DFT results

amorphous Ge32Si7Se61 | HSE06 (remark: a learned potential made the glass) | calculated gap without tail states: 2.151 eV
amorphous Sb25Te66Se9 | r²SCAN+D3 (remark: a learned potential made the glass) | calculated gap without tail states: 0.853 eV